First-principles data

| formula | space group | functional | remark | magnetic moment [μB per formula unit] |
|---|---|---|---|---|
| monoclinic VTaHf₂S₄Se₄ | C2/m, #12 | r2SCAN+D3(BJ) | another spin order may be lower | 2.00 |
| Fe2Co3Au3 | P-4m2 | RPBE | another spin order may be lower | 11.03 |
| NbRuAs | P-62m | r²SCAN | - | 0.44 |
| MgCdCr4Se8 | F-43m | mBJ | - | 12.00 |
| NaSrSb | Pnma | r²SCAN | - | 0.00 |
| rhombohedral Sn₂In₂Pt₆B | R-3m, #166 | r²SCAN | - | 0.00 |
| orthorhombic PuSc₂TlO₈ | Cmmm, #65 | r²SCAN | - | 0.00 |
| tetragonal NiCoMnAs | P4/nmm, #129 | GGA-PBE | - | 5.30 |